Simulation summary

Crystal, Space group, Theory, Real relative permittivity (n² − k²) at 633 nm, ε″(633 nm)
tetragonal CaGa2Al2, No. 139, DFT (r2SCAN), 17, 26
tetragonal LaHfTaIr2, No. 119, DFT (r2SCAN), 3.2, 22
orthorhombic Zr2NbRh5, No. 55, DFT (r2SCAN), 7.3, 25
Sc2IrGe2, P4/mbm, DFT (r2SCAN), 12, 13